First-principles data

Compound; Symmetry; Theory; Result
SrMgZnGa2; I-4m2; PET-MAD-S 1.6 (machine-learned potential); "unit cell volume 219.1 Å³; number of formula units Z 2"
rock-salt AgBr; Fm-3m; PET-OMat-S+D3(BJ) (machine-learned potential); cell volume V (Z = 4) 188.0 Å³
RePuB4; Pbam; DFT-r2SCAN; conventional cell volume (24 atoms) 250.1 Å³
CaNBr; C2/m; r²SCAN+rVV10; volume of the conventional unit cell (Z = 4) 259.8 Å³
ScLaO3; P6_3/mmc; vdW-DF3-opt2; unit cell volume (Z = 2) 149.7 Å³
In2HfO5; Cmcm; r²SCAN+D3(BJ)-ATM; "unit cell volume 454.8 Å³; number of formula units Z 4"
AlGaIn2As3P; Cm; PET-OMat-S (machine-learned potential); "volume of the conventional unit cell 411.2 Å³; number of atoms in the cell 16"
SnZnHf4N2; P-6m2; SevenNet-l3i5 (machine-learned potential); "unit cell volume 128.3 Å³; number of formula units Z 1"